DFT results

[PBEsol+DMFT] MgRhCuZn (Pmmm): Sommerfeld coefficient = 2.348 mJ/(mol K²)
[r2SCAN meta-GGA] Zr6MoZn (I4/mmm, #139): energy above the hull (EAH) = 38 meV atom⁻¹, energy of cohesion = 5.22 eV per atom, electronic DOS g(EF) = 0.81 per eV per atom, band value of the electronic specific heat coefficient = 15.28 mJ/(mol K²), volumetric mass density = 7.06 g/cm3
[r2SCAN meta-GGA] Dy3CuGeS7 (P6_3, #173): vibrational entropy S_vib at T = 50 K = 41 J/(mol K), vibrational entropy S_vib at T = 100 K = 122 J/(mol K), vibrational entropy S_vib at T = 200 K = 266 J/(mol K), vibrational entropy S_vib at T = 298 K = 370 J/(mol K), vibrational entropy S_vib at T = 600 K = 569 J/(mol K), vibrational entropy S_vib at T = 1000 K = 719 J/(mol K)
[r²SCAN+U] Fe2TiO5 (C2/c, #15): vibrational entropy S_vib at T = 50 K = 4.8 J/(mol K), vibrational entropy S_vib at T = 100 K = 26.4 J/(mol K), vibrational entropy S_vib at T = 200 K = 84.0 J/(mol K), vibrational entropy S_vib at T = 298 K = 138.4 J/(mol K), vibrational entropy S_vib at T = 600 K = 257.6 J/(mol K), vibrational entropy S_vib at T = 1000 K = 354.4 J/(mol K) [experiment: Fe2TiO5 (pseudobrookite, Cmcm): standard entropy 156.48 J/(mol K) (298 K)]
[PBEsol+DMFT] PdPt3Ni6 (Pm, #6): Sommerfeld coefficient = 111.8 mJ/(mol K²)
[r2SCAN meta-GGA] LaYAg2As4 (P4mm): energy above the hull (EAH) = 44 meV atom⁻¹, energy of cohesion = 4.05 eV per atom, electronic DOS g(EF) = 0.22 per eV per atom, band value of the electronic specific heat coefficient = 4.16 mJ/(mol K²), volumetric mass density = 7.15 g/cm3
[r²SCAN+rVV10, harmonic] Tl2CdSiTe4 (I-42m, #121), element: Tl: upper edge divided by lower edge of the lowest-frequency gap in the r2SCAN phonon spectrum (set to 1 without a gap) = 1.12, ZPVE (r²SCAN) = 19.7 meV atom⁻¹, r2SCAN vibrational entropy at 298 K = 404.0 J/(mol K), average vibrational frequency of Tl (r2SCAN) = 38 cm^-1, thallium mean force constant ⟨F⟩ calculated with r2SCAN = 21 N/m, r2SCAN rms vibrational amplitude of Tl per Cartesian direction at 0 K = 0.0513 angstrom
[DFT (PBEsol)] ZrAuIn (F-43m, #216): softest optical mode frequency at q = 0 (negative if unstable) = 155.6 cm^-1, isotropically averaged linear thermal expansion coefficient (TEC) at 300 K = 8.345 ppm/K, Grüneisen γ(300 K) = 1.680, Cp at 300 K = 72.78 J/(mol K), entropy S at T = 298.15 K = 112.29 J/(mol K)